r2SCAN+U and HSE06 run on SrLaMnSbO₆ [Pc, no. 7] (remark: signs depend on the cell's orientation) finished: piezoelectric modulus e11 = -0.26 C/m2, piezoelectric modulus e12 = -0.04 C/m2, piezoelectric modulus e13 = -0.01 C/m2, piezoelectric modulus e15 = 0.05 C/m2, piezoelectric modulus e24 = -0.09 C/m2, piezoelectric modulus e26 = -0.07 C/m2
PBEsol+U run on CuV₅O₁₂ [C2, no. 5] (remark: signs depend on the cell's orientation) finished: piezoelectric modulus e34 = -0.30 C/m2, piezoelectric modulus e36 = 0.07 C/m2
r2SCAN+rVV10 and r2SCAN run on Ba3As2P [P-62m] (remark: signs depend on the cell's orientation) finished: piezoelectric modulus e11 = -0.05 C/m2
r2SCAN+rVV10 and r2SCAN run on SrAg2TeSe [P3m1] (remark: signs depend on the cell's orientation) finished: piezoelectric modulus e15 = 0.05 C/m2, piezoelectric modulus e22 = -0.15 C/m2, piezoelectric modulus e31 = 0.09 C/m2, piezoelectric modulus e33 = 0.09 C/m2
PBEsol+U run on MnFeTi₂O₆ [P1, no. 1] (remark: signs depend on the cell's orientation) finished: piezoelectric modulus e21 = 0.03 C/m2, piezoelectric modulus e22 = -0.10 C/m2, piezoelectric modulus e23 = 0.07 C/m2, piezoelectric modulus e24 = -0.16 C/m2, piezoelectric modulus e25 = -0.12 C/m2, piezoelectric modulus e26 = -0.20 C/m2
r2SCAN meta-GGA run on LaMg₂H₇ [P4₁2₁2, no. 92] (remark: signs depend on the cell's orientation) finished: piezoelectric modulus e14 = -0.06 C/m2
r2SCAN and HSE06 run on La₃FeGaS₇ [P6₃, no. 173] (remark: signs depend on the cell's orientation) finished: piezoelectric modulus e14 = 0.08 C/m2, piezoelectric modulus e15 = -0.12 C/m2, piezoelectric modulus e31 = -0.22 C/m2, piezoelectric modulus e33 = 1.71 C/m2
r2SCAN and HSE06 run on Cu₄ZnFeGe₂S₈ [Amm2, no. 38] (remark: signs depend on the cell's orientation) finished: piezoelectric modulus e15 = 0.02 C/m2, piezoelectric modulus e24 = -0.02 C/m2, piezoelectric modulus e31 = 0.05 C/m2, piezoelectric modulus e32 = -0.04 C/m2, piezoelectric modulus e33 = 0.00 C/m2
r2SCAN+rVV10 and r2SCAN run on Ge₇F₁₆ [Cc, no. 9] (remark: signs depend on the cell's orientation) finished: piezoelectric modulus e31 = 0.97 C/m2, piezoelectric modulus e32 = 0.43 C/m2, piezoelectric modulus e33 = 1.22 C/m2, piezoelectric modulus e35 = -1.08 C/m2
r2SCAN+rVV10 and r2SCAN run on SnSb₂Se₅ [P1, no. 1] (remark: signs depend on the cell's orientation) finished: piezoelectric modulus e21 = 0.03 C/m2, piezoelectric modulus e22 = 0.09 C/m2, piezoelectric modulus e23 = -0.09 C/m2, piezoelectric modulus e24 = 0.18 C/m2, piezoelectric modulus e25 = 0.11 C/m2, piezoelectric modulus e26 = -0.09 C/m2